Computed values

1. monoclinic Sr₆TeSe₂I₆ (C2/m): MACE-MPA-0+D3(BJ) (machine-learned potential) unit cell volume 1162 Å³, number of atoms in the cell 30, volume per atom 38.74 Å³
2. tetragonal BiAl₂As (P4̄m2): r2SCAN+rVV10 unit cell volume (4 atoms) 107.8 Å³
3. tetragonal Rh₂WMg (P4/mmm): PBEsol unit cell volume 58.75 Å³, number of formula units Z 1
4. alpha-GaPO4 (P3121): PET-OMAD-S (machine-learned potential) unit cell volume (18 atoms) 233.8 Å³
5. tetragonal Pt₂Pd₄Ca (I4/mmm): r2SCAN unit cell volume (Z = 2) 236.7 Å³
6. Nb3ZrS5Te3 (P3m1): BEEF-vdW unit cell volume (12 atoms) 291.0 Å³
7. rhombohedral AlGaIn₃Sb₅ (R3m): LDA unit cell volume (hexagonal axes) 952.7 Å³, number of formula units Z 3
8. tetragonal La₂AsBi (P4/mmm): PET-OMAD-S (machine-learned potential) unit cell volume (4 atoms) 129.5 Å³, volume per atom 32.39 Å³